PBE run on beta-silver telluride finished: magnetic moment per formula unit = 0.00 μB
r2SCAN+rVV10 run on OsSnTh2 [P4/mmm, No. 123] finished: total magnetic moment = 0.00 μB per formula unit
r2SCAN+rVV10 run on F5Pb2Rb [I4/mcm, No. 140] finished: net magnetic moment = 0.00 μB per formula unit
r2SCAN run on Co3Ir2Rh [Pmm2, No. 25] (remark: doubtful: two programs disagree under PBEsol; another spin order may be lower) finished: M_tot = 6.98 μB per formula unit